fergusonite gadolinium niobate was studied in r2SCAN, where its phonon mean free path at 50% cumulative lattice thermal conductivity at 300 K (BTE, r2SCAN) equals 18.9 nm and its four-phonon scattering fraction for heat-carrying modes at 300 K from the Boltzmann transport equation with r2SCAN equals 8.8 %.
tetragonal B5H2Li3O10 (space group P41212, #92) was studied in r2SCAN, where its phonon mean free path at 50% cumulative lattice thermal conductivity at 300 K (BTE, r2SCAN) equals 25.4 nm and its four-phonon scattering fraction for heat-carrying modes at 300 K from the Boltzmann transport equation with r2SCAN equals 16.0 %.
tetragonal Nd2OPb (space group P4/nmm, #129) was studied in r2SCAN, where its phonon mean free path at 50% cumulative lattice thermal conductivity at 300 K (BTE, r2SCAN) equals 31.6 nm and its four-phonon scattering fraction for heat-carrying modes at 300 K from the Boltzmann transport equation with r2SCAN equals 15.9 %.